First-principles data

At the PET-OMAD-S (machine-learned potential) level, In2GaBSb4 in I-42m shows an incompressibility of 54 GPa.